PBEsol, for the best-conducting or the mean polarisation gives Ba2Ge3AsF2 [P4mm] (wavelength: 633, thickness: 10) a lowest plasmon energy (best-conducting or mean polarization) of 8.91 eV.
r2SCAN predicts that CaRuB4 (calcium ruthenium boride) [Cmmm] has an electrical resistivity of a square nanowire 8 nm wide at 300 K (r2SCAN) of 29.4 micro-ohm cm.
PBEsol predicts that breithauptite (NiSb) [P63/mmc] (-1% biaxial strain in the (0001) plane) has a density of states within about 0.2 eV of the Fermi energy of 0.471 states/eV per atom, an average vF of 6.432 10⁵ m/s, a strain energy of 2.132 meV/atom and a ⟨σ∥⟩ (tension positive) of -2.225 GPa.
r²SCAN, of the electrons alone, at long wavelengths predicts that ThSe2 (thorium selenide) [Pnma] has an optical birefringence of 0.023 and a refractive index (RI) of 3.144.
PBEsol gives PdCd [P4/mmm] a theoretical density of 11.03 g/cc and a Fermi-level density of states of 0.24 per eV per atom.
an independent-particle absorption spectrum (r²SCAN+rVV10, shifted to HSE06's gap) predicts that BaGe3Te4 [R-3m] has an optical anisotropy Δn (589 nm) of 0.618, a RI at 589 nm of 6.72 and a calculated absorption onset relative to the band gap of 0.02 eV.
r²SCAN+rVV10 gives AuTlAs (gold thallium arsenide) [P21/c] a V/N of 24.1 Å³ per atom.
PBE predicts that LaMgCu2 [Fm-3m] (no spin) has a theoretical density of 5.83 g/cc, an energy of cohesion of 3.35 eV atom⁻¹ and a Fermi-level density of states of 1.07 per eV per atom.
isotropic Eliashberg theory in PBEsol, with spin-orbit coupling predicts that intermetallic TaNb [Pm-3m] has an isotropic Migdal–Eliashberg critical temperature including the spin-orbit interaction of 10.7 K.
Measurements on ZrSi (FeB type, Pnma) find a density of 5.65 g/cm³ (x-ray). r2SCAN gives ZrSi [Fm-3m] a theoretical density of 5.02 g/cc, a decomposition energy (negative if stable) of 231 meV/atom, an energy of cohesion of 5.92 eV atom⁻¹ and a Fermi-level density of states of 0.20 per eV per atom.
Boltzmann equation in PET-MAD (on a structure that the potential relaxed and DFT didn't) gives SrZn2As2 [P-3m1] (temperature: 300, grain: 50) a phonon mean free path at 50% cumulative lattice thermal conductivity at 300 K (BTE, machine-learning potential) of 45.2 nm and a mean phonon thermal conductivity κph at 300 K and 50 nm grain size from the Boltzmann transport equation with a machine-learned interatomic potential of 2.6 W/mK.
HSEsol gives RbNa2As (rubidium sodium arsenide) [Pmmn] a calculated band gap of 0.57 eV.
AMSET in r²SCAN with spin-orbit coupling gives CuBe2BS4 [Pmn21] (temperature: 300, carriers: holes, doping: 19) a μp at 300 K from AMSET of 60 cm2/V·s and a Seebeck coefficient calculated with AMSET at 300 K and a hole concentration of 10¹⁹ cm⁻³ of 403 μV/K.
r²SCAN+rVV10 predicts that NbSe2Cl2 [P-1] has a V/N of 23.6 Å³ per atom.
r²SCAN+rVV10 predicts that BaSiH6 [R-3m] has a V/N of 10.9 Å³ per atom.
Experimentally, MnCl2 (R-3m) has a Néel temperature of 2 K. r²SCAN+U+rVV10 fit to orders, Monte Carlo gives MnCl2 (manganese chloride) [Pnnm] (transition: Néel) a Néel temperature from energy mapping of 105 K.